First-principles data

TiRhCuAl (F-43m) was studied in PBEsol, where its elastic constant C44 equals 94.17 GPa, its Poisson's ratio (Hill average) equals 0.359, its longitudinal speed of sound in a polycrystal equals 5.865 km/s, its transverse speed of sound in a polycrystal equals 2.747 km/s and its elastic Debye temperature equals 385.3 K.
ordered Cs0.5Rb0.5AgS (P4mm) was studied in PET-MAD-S 1.6 (machine-learned potential), where its elastic constant C44 equals 11.31 GPa, its Poisson's ratio (Hill average) equals 0.281, its longitudinal speed of sound in a polycrystal equals 2.821 km/s, its transverse speed of sound in a polycrystal equals 1.557 km/s and its elastic Debye temperature equals 172.4 K.
ZrIrP (F-43m) was studied in r2SCAN, where its elastic constant C44 equals 70.31 GPa, its Poisson's ratio (Hill average) equals 0.343, its longitudinal speed of sound in a polycrystal equals 5.262 km/s, its transverse speed of sound in a polycrystal equals 2.574 km/s and its elastic Debye temperature equals 327.6 K.
KSrRhF6 (P312) was studied in PET-MAD-S 1.6 (machine-learned potential), where its elastic constant C44 equals 29.61 GPa, its Poisson's ratio (Hill average) equals 0.357, its longitudinal speed of sound in a polycrystal equals 4.466 km/s, its transverse speed of sound in a polycrystal equals 2.107 km/s and its elastic Debye temperature equals 276.8 K.
Within PET-OMat-S (machine-learned potential), Ni2Cu5 (R-3m) is found to have an elastic constant C44 of 49.48 GPa, a Poisson's ratio (Hill average) of 0.329, a longitudinal speed of sound in a polycrystal of 5.155 km/s, a transverse speed of sound in a polycrystal of 2.601 km/s and an elastic Debye temperature of 385.1 K.
ordered Hg0.2Zn0.8S0.2Se0.8 (I-4m2) was studied in Stillinger-Weber (force field), where its elastic constant C44 equals 31.23 GPa, its Poisson's ratio (Hill average) equals 0.323, its longitudinal speed of sound in a polycrystal equals 4.175 km/s, its transverse speed of sound in a polycrystal equals 2.136 km/s and its elastic Debye temperature equals 249.7 K.
Li2MgPbS4 (I-4) was studied in PET-MAD-S 1.6 (machine-learned potential), where its elastic constant C44 equals 26.47 GPa, its Poisson's ratio (Hill average) equals 0.298, its longitudinal speed of sound in a polycrystal equals 4.205 km/s, its transverse speed of sound in a polycrystal equals 2.257 km/s and its elastic Debye temperature equals 263.8 K.
Within Stillinger-Weber (force field), ordered Hg0.2Cd0.8Se0.4Te0.6 (R3m) is found to have an elastic constant C44 of 19.69 GPa, a Poisson's ratio (Hill average) of 0.298, a longitudinal speed of sound in a polycrystal of 3.458 km/s, a transverse speed of sound in a polycrystal of 1.856 km/s and an elastic Debye temperature of 195.7 K.
Within PET-OMAD-S (machine-learned potential), BaAgGa3 (I4mm) is found to have an elastic constant C44 of 32.94 GPa, a Poisson's ratio (Hill average) of 0.286, a longitudinal speed of sound in a polycrystal of 3.630 km/s, a transverse speed of sound in a polycrystal of 1.988 km/s and an elastic Debye temperature of 234.7 K.
PdIn2 (Fm-3m) was studied in HISS, where its elastic constant C44 equals 28.66 GPa, its Poisson's ratio (Hill average) equals 0.362, its longitudinal speed of sound in a polycrystal equals 3.847 km/s, its transverse speed of sound in a polycrystal equals 1.789 km/s and its elastic Debye temperature equals 215.3 K.
Within AM05, TlInBi2S4 (R-3m) (1/1 superlattice) is found to have an elastic constant C44 of 34.04 GPa, a Poisson's ratio (Hill average) of 0.275, a longitudinal speed of sound in a polycrystal of 3.392 km/s, a transverse speed of sound in a polycrystal of 1.889 km/s and an elastic Debye temperature of 210.8 K.
Within MACE-MPA-0+D3(BJ) (machine-learned potential), NaBGeO4 (I-4) is found to have an elastic constant C44 of 43.46 GPa, a Poisson's ratio (Hill average) of 0.281, a longitudinal speed of sound in a polycrystal of 6.589 km/s, a transverse speed of sound in a polycrystal of 3.637 km/s and an elastic Debye temperature of 532.0 K.